[r2SCAN+rVV10] IrTh2I2 in C2/m, #12: colour CIELAB (L*) = 58, colour CIELAB (a*) = 3, colour CIELAB (b*) = -7, colour CIELAB (C*) = 8
[r2SCAN shifted to the HSE06 gap] AgB4O6F in C2, #5: refractive index at long wavelengths = 1.56, electronic permittivity = 2.44, refractive index at 589 nm = 1.57, birefringence at long wavelengths = 0.099, birefringence at 589 nm = 0.103, Abbe number = 75
[r2SCAN+rVV10] hexagonal NbAu2(10-10)/rhombohedral InGaZnO4(11-20) interface: shortest distance across = 1.89 Å, interface dipole = 0.123 eV
[DFT-HSE06] BaLiF4 in P-1, #2: sizes of the largest moments within atomic spheres (F) = 0.47 μB
[DD-RSH-CAM] orthorhombic Ru2Si3, substitutional Al on the Si site, 8d site (0.18, 0.06, 0.59): transition level above valence band (0/-1) = 0.00 eV, transition level below conduction band (0/-1) = 0.87 eV
[r2SCAN with HSE06 band edges] RhSbSe in P2_13, #198, substitutional As on the Se site, growth conditions giving the lowest defect formation energy: formation energy with Fermi level at valence band top (charge 0) = 1.07 eV, formation energy with Fermi level at valence band top (charge -1) = 1.08 eV
[DFT-r2SCAN] shandite-type Sn2Ni3S2: field gradient Vzz (Ni) = -0.80 ×10²¹ V/m², field gradient's asymmetry (Ni) = 0.99, quadrupole coupling size (Ni) = 3.12 MHz, highest NQR line (Ni) = 1.80 MHz, field gradient Vzz (S) = -0.37 ×10²¹ V/m², field gradient's asymmetry (S) = 0.00
[r2SCAN+rVV10] C11H7ClFN3O in Cc, #9: field gradient Vzz (O) = -15.6 ×10²¹ V/m², field gradient's asymmetry (O) = 0.13, quadrupole coupling size (O) = 9.68 MHz, highest NQR line (O) = 2.89 MHz, field gradient Vzz (Cl) = 34.8 ×10²¹ V/m², field gradient's asymmetry (Cl) = 0.09
[DFT-HSE06] BaCe2Si2S8 in Cc: computed least direct gap = 3.80 eV
[DFT-r2SCAN] AlZnCa2 in Amm2, #38: unscreened plasma energy of free electrons = 3.86 eV, least unscreened plasma energy over polarisations = 2.54 eV, lowest plasmon = 11.14 eV, plasmonic quality −ε1/ε2 at 633 nm = 0.81, sunlight absorbed by an opaque piece = 35 %, daylight through a 10 nm film = 38 %
[PET-OMat-S (machine-learned potential)] AlZnCuPd in F-43m, #216: lowest optical phonon at the zone centre (negative if imaginary) = 122.4 cm⁻¹
[DFT-r2SCAN] GaLu5S9 in P-1, #2: r2SCAN gap without the coupling = 2.16 eV
[DFT-HSE06] ScInB2O6 in R-3, #148, (01-12) slab, a half-occupied layer of B2O2 termination above 2 O, from the bulk band edges: surface electron affinity = 3.08 eV
[DFT-HSE06] yellow-phase CsSnI3 in Pnma: computed band gap = 2.68 eV
[r2SCAN+rVV10] cubic Pd13Te3(111)/hexagonal Hf3Al3C5(0001) interface: work of separation = 3.73 J/m², shortest distance across = 2.28 Å, contact potential = 1.46 eV
[PBEsol + spin-orbit coupling] AuCu3-type Tl3La: superconducting gap = 0.29 meV, gap spread = 22 %, London penetration depth = 55 nm, coherence length = 240 nm, Sommerfeld coefficient with phonon enhancement = 12 mJ/(K² mol of formula units), states of both spins at Fermi level = 0.75 per eV per atom
[PBEsol + spin-orbit coupling] AgHf2 in I4/mmm, #139: resistivity at 300 K (a) = 21 μΩ cm, resistivity at 300 K (c) = 19 μΩ cm
[WC] Al2InN3 in P3m1, #156: volume = 12.1 Å³ per atom
[r2SCAN + spin-orbit coupling] GaTeCl in Pnnm, #58, hole transport: Seebeck coefficient at 900 K (doping 1e+18 per cm³) = 631 μV/K, Seebeck coefficient at 900 K (doping 1e+19 per cm³) = 434 μV/K, Seebeck coefficient at 900 K (doping 1e+20 per cm³) = 248 μV/K, Seebeck coefficient at 900 K (doping 1e+21 per cm³) = 108 μV/K
[MACE-MPA-0 (machine-learned potential)] CuAlCaS3 in Cmcm, #63: formation energy = -1.10 eV per atom
[r2SCAN+rVV10] trigonal MgAl2C2(0001)/tetragonal BaTiO3(100) interface: work of separation = 2.05 J/m², shortest distance across = 1.84 Å, interface dipole = -0.499 eV
[DFT-r2SCAN] PtRh6Co in C2/m, #12: shear modulus = 131 GPa, Young's modulus = 336 GPa, Poisson ratio = 0.29, density = 13.2 g/cm³, hydrostatic bulk modulus = 261 GPa, universal anisotropy index = 0.50
[r2SCAN+rVV10] Mo3VSe8 in P-6m2, #187 (remark: the magnetic order is undecided): magnetic moment = 0.08 μB per atom
[DFT-r2SCAN] CuRbSi2 in Fd-3m, #227, (100) slab: work function = 2.91 eV